First-principles data

At the r2SCAN meta-GGA level, Sc3Co2Si3 (space group Cmcm) shows an elastic constant (C44) of 83.6 GPa, an elastic constant (C55) of 87.5 GPa and an elastic constant (C66) of 97.4 GPa.

At the r2SCAN meta-GGA level, La2Ni4AlSi3 (space group P-4m2) shows an elastic constant (C11) of 209 GPa, an elastic constant (C12) of 66.7 GPa, an elastic constant (C13) of 102 GPa, an elastic constant (C33) of 165 GPa, an elastic constant (C44) of 73.9 GPa and an elastic constant (C66) of 34.4 GPa.

At the r2SCAN meta-GGA level, BaAg2GeAs (space group I4mm, tetragonal) shows an elastic constant (C11) of 106 GPa, an elastic constant (C12) of 32.5 GPa, an elastic constant (C13) of 44.5 GPa, an elastic constant (C33) of 93.8 GPa, an elastic constant (C44) of 39.0 GPa and an elastic constant (C66) of 27.1 GPa.

According to r2SCAN meta-GGA, V4AuC2S (space group P-6m2) has an elastic constant (C11) of 329 GPa, an elastic constant (C12) of 103 GPa, an elastic constant (C13) of 164 GPa, an elastic constant (C33) of 322 GPa and an elastic constant (C44) of 88.3 GPa.